Simulation summary

crystal, space group, functional, remark, result
AgAu3, P-3m1, PBE+D3(BJ), -, unit cell volume (4 atoms) 68.54 Å³
Na5NbO8Sm2, P2/m, HSE06 hybrid DFT, -, unit cell volume (16 atoms) 217.6 Å³; volume per atom 13.60 Å³
IrO6Sn2, Pnnm, r2SCAN+rVV10, -, cell volume 208.8 Å³; number of atoms in the cell 18; volume per atom 11.60 Å³
HfReS2Se2, P-3m1, r2SCAN+rVV10, doubtful, cell volume V (Z = 1) 131.1 Å³; volume per atom 21.85 Å³
AgNaSe6Sr2Y2, Amm2, MACE-MPA-0 (machine-learned potential), -, unit-cell volume 640.2 Å³; number of formula units Z 2
BaO6PbSn2, P4/mmm, DFT (PBE), -, unit cell volume (10 atoms) 142.4 Å³
GeLaMg2Sn, I4mm, r2SCAN meta-GGA, -, unit-cell volume 245.7 Å³; number of atoms in the cell 10; volume per atom 24.57 Å³
BaFH, F-43m, SevenNet-l3i5 (machine-learned potential), -, cell volume V (12 atoms) 242.6 Å³
CsCuS6, P-1, r2SCAN meta-GGA, -, cell volume 837.1 Å³; number of atoms in the cell 32
C2MnN2Pd, R-3m, r2SCAN meta-GGA, -, "unit cell volume (hexagonal axes, 18 atoms) 225.2 Å³; volume per atom 12.51 Å³"
Cd3Mg3S4Se2, P3m1, HSE06 hybrid DFT, -, unit cell volume 302.9 Å³; number of atoms in the cell 12
Fe13Pt3, Amm2, r2SCAN meta-GGA, -, cell volume 404.8 Å³; number of atoms in the cell 32
In2Pd5, Cccm, DFT (PBEsol), -, unit cell volume (28 atoms) 458.6 Å³
ScInO3, R32, DFT (PBEsol), -, "cell volume V (hexagonal axes, 30 atoms) 366.4 Å³; volume per atom 12.21 Å³"
AgF5Ti, Immm, r2SCAN meta-GGA, -, unit-cell volume 220.6 Å³; number of formula units Z 2
Cd23Hg8OsTe32, P222, r2SCAN+rVV10, -, unit cell volume 2198 Å³; number of atoms in the cell 64
Fe6Ge6Nb, P6/mmm, r2SCAN meta-GGA, -, conventional cell volume 176.9 Å³; number of atoms in the cell 13; volume per atom 13.61 Å³
CdPb3Sn2Se4Te2, C2, HSE06 hybrid DFT, -, unit cell volume (Z = 2) 709.4 Å³; volume per atom 29.56 Å³
Co7Zn, Fm-3m, r2SCAN meta-GGA, -, unit-cell volume 356.8 Å³; number of formula units Z 4; volume per atom 11.15 Å³
MoO9TeW, P3m1, DFT (PBEsol), -, unit cell volume 163.3 Å³; number of atoms in the cell 12
Mg2RuSc2, I4/mmm, r2SCAN meta-GGA, -, unit cell volume 206.2 Å³; number of atoms in the cell 10; volume per atom 20.62 Å³
ordered Sn0.5Ge0.5, P-3m1, MACE-MPA-0 (machine-learned potential), -, volume of the unit cell 118.4 Å³; number of atoms in the cell 4; volume per atom 29.60 Å³
Mg2PbS3, P3m1, HSE06 hybrid DFT, -, cell volume (6 atoms) 157.6 Å³
TiHf2NbSi8, Pmm2, r2SCAN meta-GGA, -, unit cell volume (Z = 1) 184.1 Å³